| compound | symmetry | case | functional | remark | result |
|---|---|---|---|---|---|
| HfGe | Cmcm | - | r²SCAN | - | signed spin polarisation of the current (majority +, minority −) 0.00 %; ħω_p (minimum over directions) 3.39 eV; maximum plasma frequency over all directions 4.07 eV; electron mean free path–resistivity product λρ_0 21.3 10⁻¹⁶ Ω m²; ρ<sub>0λ</sub> along the optimal transport axis 19.1 10⁻¹⁶ Ω m²; worst-axis ρλ product 27.0 10⁻¹⁶ Ω m² |
| TaRh intermetallic | - | slab cut parallel to the (001) plane, about 11 Å thick ({0001} on the underlying hexagonal axes), with Ir for the outermost Rh | LDA | - | vacuum work function 4.80 eV |
| MnGa<sub>2</sub>I<sub>2</sub>Cl<sub>6</sub> | #12 | - | r2SCAN+U+rVV10 | - | asymptotic Curie temperature -1.1 K |
| Mg<sub>2</sub>Zn<sub>3</sub>S<sub>4</sub>Te | #160 | +0.75% biaxial strain in the (0001) plane | r²SCAN | - | strain energy 0.942 meV/atom; mean biaxial stress (tension positive) 0.879 GPa |
| Ba<sub>2</sub>Cu(PO<sub>4</sub>)<sub>2</sub> | #12 | - | r2SCAN shifted to the HSE06 gap | - | static index of refraction (electronic only) 1.63; high-frequency dielectric constant 2.67; index of refraction n for 589 nm light 1.65; birefringence Δn at long wavelengths 0.068; birefringence (λ = 589 nm) 0.085; Abbe number V<sub>d</sub> 44 |
| CaCoCrWSe<sub>6</sub> | #2 | - | r²SCAN | - | max. atomic moment 2.83 μ_B; magnetization 0.00 T; lowest energy among non-FM spin configurations, referenced to FM -12 meV per magnetic atom |
| titanium tantalum germanide Ti<sub>2</sub>Ta<sub>3</sub>Ge<sub>3</sub> | #193 | - | r²SCAN | - | real part of the relative permittivity at 633 nm 11; imaginary permittivity ε″ at 633 nm 21 |
| Na3Ag3NiF8 | R-3m | - | HSE | - | calculated direct band gap 3.72 eV |
| CrFeNi2 | I-4m2 | - | r²SCAN | - | plasma frequency 4.07 eV; root-mean-square Fermi velocity 3.29 ×10⁵ m/s; ρ·λ 11.6 ×10⁻¹⁶ Ω m²; ħω_p,min 3.70 eV; largest principal value of ω<sub>p</sub> 4.73 eV; best-axis ρλ 8.58 ×10⁻¹⁶ Ω m² |
| half-Heusler HfCoSb | - | As replacing Sb (As<sub>Sb</sub>), in the growth that favours it most | r2SCAN with HSE06 band edges | - | E<sub>form</sub> at the VBM (q = 0) 0.20 eV |
| La3AgSiSe7 | P63 | Se vacancy, site 6c at 0.11 0.59 0.72 | r2SCAN with HSE06 band edges | further charges may be stable | E(0/+2) - E<sub>VBM</sub> 1.11 eV; E<sub>CBM</sub> - E(0/+2) 1.25 eV |
| Hf2PdH2 | I4/mmm | (101) surface, 9.2 Å film | rMS-RPBEl | - | vacuum work function 3.44 eV |